Ti2Si [P-62m, #189] by r2SCAN -> crystal density 4.38 g/cm^3, cohesive energy per atom 5.39 eV/atom, DOS at E_F 0.469 per eV per atom
BaTeI [Immm, #71], (0 1 0) slab, 9.7 Å thick film by r²SCAN+D4+SOC (remark: doubtful: it includes the strain energy of another functional's geometry) -> surface energy 0.19 J m-2
I4/mmm Sr4As2O(001) on F-43m YPtSb(100) by r²SCAN+rVV10 with HSE06 band edges -> valence band discontinuity ΔE_v (positive if higher in Sr4As2O) -1.61 eV, conduction band discontinuity ΔE_c (positive if higher in Sr4As2O) -0.50 eV
Zr3SnS [Pnma, #62] by r2SCAN -> sulfur 3p occupation number per atom 4.3, occupied S 3p band center relative to the Fermi level -6.17 eV
CrSn2O5 [P-1, #2] by r²SCAN+U -> Pugh's ductility index (B/G) 2.91, compressional wave velocity 6.06 km/s, sound velocity v_T (shear mode) 2.94 km/s, average sound speed v_avg 3.30 km/s, Debye temperature 426 K, κ_L,min 1.2 W/m·K
PdCo2PtSn2 [P3m1, #156] by r²SCAN+rVV10 -> magnetic moment 0.49 Bohr magnetons per atom
Cd2HgZnSe4 [Pmm2, #25] by MACE-MPA-0 (machine-learned potential) -> atomic volume 28.6 Å³ per atom
C6H2Cl4 [P21/c] by r²SCAN+rVV10 -> E(VB) − E(VB−1) 0.00 eV
K2Ag2ThS4 [C2/m, #12], uniaxial strain ε = +1.6% along [100] by B3PW91 -> computed min. direct gap 2.838 eV
PaVO5 [C2/c, #15] by r²SCAN shifted to the HSE06 gap -> lowest photon energy with direct absorption coefficient α_dir ≥ 1 μm⁻¹ 4.59 eV, computed onset energy in excess of the band gap E_g 0.16 eV, lowest photon energy with direct absorption coefficient α_dir ≥ 10 μm⁻¹ 4.84 eV, direct absorption coefficient at 589 nm 0.00 per μm, η_max of an ideal 0.5 μm thick solar cell (direct transitions only) 0.0 %
MAX-phase V2GeC, (0001) slab, V-terminated, with C beneath and, on the other side, Ge-terminated, with V beneath by r2SCAN -> mean surface energy γ 2.36 J m-2, average tensile surface stress (τ_11 + τ_22)/2 3.3 N/m
Sr4Au4BiSb3 [P-43m] by SevenNet-0 (machine-learned potential) -> lowest zone-center optical phonon frequency (negative if imaginary) 19.62 cm⁻¹
La3AgAl3Ge2 [P-62m, #189] by r2SCAN -> absorptive part of the interband relative permittivity at 3 eV 17, absorptive part of the interband relative permittivity at 5 eV 7.0
LiCuP3O9 [P212121] by r2SCAN -> hull distance 0.0 meV/atom, cohesive energy per atom 5.10 eV/atom, crystal density 3.31 g/cm^3
TiNbMn2 [Fm-3m, #225] by r2SCAN -> density of states at the Fermi energy 0.48 per eV per atom
cubic double perovskite Ba2MgReO6 by r2SCAN -> computed energy gap E_g in the insulating spin channel 2.74 eV